{"compound": "HfGeO4", "space_group": "I-4m2", "method": "OFR2", "unit cell volume (Z = 2) [Å³]": 146.5}